According to r2SCAN meta-GGA, palladium(II) sulfide (P42/mmc) has a unit cell volume (4 atoms) of 75.40 Å³. At the r2SCAN meta-GGA level, vanadium monoxide (C2/m) shows a unit cell volume (20 atoms) of 205.6 Å³. According to r2SCAN meta-GGA, Au2LiNaGe2 (Imm2) has a unit cell volume (12 atoms) of 227.8 Å³. According to HSE06 hybrid DFT, AlMg3B8 (P6/mmm) has a unit cell volume (Z = 1) of 110.7 Å³ and a volume per atom of 9.221 Å³. At the GGA-PBEsol level, Y5Ni10Cu2 (Imm2) shows a unit cell volume of 520.2 Å³ and a number of atoms in the cell of 34. According to r2SCAN+SOC, strontium hexafluoroplumbate (Fm-3m) has a unit cell volume of 715.7 Å³, a number of atoms in the cell of 32 and a volume per atom of 22.36 Å³. At the r2SCAN meta-GGA level, VNiPt14 (P4/mmm) shows a unit cell volume of 238.2 Å³ and a number of atoms in the cell of 16. At the PET-OMAD-S (machine-learned potential) level, hafnium mononitride (P63/mmc) shows a unit cell volume (4 atoms) of 45.37 Å³ and a volume per atom of 11.34 Å³. At the r2SCAN meta-GGA level, ZrHfGe2O8 (I-4) shows a unit cell volume of 249.7 Å³ and a number of atoms in the cell of 24. According to r2SCAN+rVV10, Cs2Bi2PaS6 (C2/m) has a unit cell volume of 712.8 Å³ and a number of atoms in the cell of 22. According to r2SCAN meta-GGA, CaCu3Ti4O12 (Im-3) has a unit cell volume of 403.2 Å³ and a number of formula units Z of 2. At the r2SCAN meta-GGA level, Pt2Pd5V (Pbam) shows a unit cell volume of 235.8 Å³ and a number of formula units Z of 2.